First-principles data

Calculations on Ta₃SCl₇ [No. 8] with r2SCAN+rVV10 yield an E_form of -1.57 eV/atom. With r²SCAN, we obtain for Cu₆Zn₈Ge [No. 148] an E_form of -0.03 eV/atom. Calculations on K₂MgZnAu₂Se₄ [No. 21] with r2SCAN+D3(BJ) yield an E_form of -0.94 eV/atom. With PET-OMat-S (machine-learned potential), we obtain for BaSi₂ [No. 191] an E_form of -0.33 eV/atom. In the lab, BaSi2 (Pnma) shows a formation enthalpy of -36.6 kcal/mol (298 K). With r²SCAN, we obtain for FeNi₅ [No. 38] an E_form of -0.03 eV/atom.